Simulation summary

When L12 Pt3Fe (Pm-3m) ([110] axis strained uniaxially by +1.5%) is calculated with MEAM (force field) (remark: not the ground state; without LO-TO splitting), the highest Γ-point phonon frequency is 214 cm-1.
We ran RS-DDH on AlGa2PSb2 (Imm2) and found that its calculated band gap E_g is 0.74 eV.